First-principles data

MACE-MPA-0 (machine-learned potential) gives Ti3CN2 [P-3m1] a cell volume of 58.53 Å³, a number of atoms in the cell of 6 and a volume per atom of 9.755 Å³. PBEsol gives NbAu6Ni [P4/mmm] a cell volume of 130.5 Å³ and a number of formula units Z of 1. BEEF-vdW gives tetragonal Tl3NbO4 [I-42m] a cell volume of 390.8 Å³, a number of atoms in the cell of 16 and a volume per atom of 24.42 Å³. HSE06 gives monoclinic Pd8InSn2 [C2/m] a cell volume (Z = 2) of 360.6 Å³. PBE gives monoclinic La2AlLuO6 [Pm] a cell volume (Z = 1) of 168.3 Å³ and a volume per atom of 16.83 Å³. HSE06 predicts that triclinic K4In4As3P [P1] has a cell volume of 369.8 Å³, a number of formula units Z of 1 and a volume per atom of 30.82 Å³. PBE gives rhombohedral LiScS2 [R-3m] a cell volume (hexagonal axes) of 215.5 Å³ and a number of formula units Z of 3. PBE+U predicts that monoclinic CsCoSn3O8 [Cm] has a cell volume of 365.3 Å³ and a number of atoms in the cell of 26.